{"compound": "6R-PbI2", "space_group": "R-3m", "system": "carriers: holes", "method": "full matrix elements in PBEsol, on HSE06's bands", "full-matrix-element hole mobility [cm2/V·s]": 22}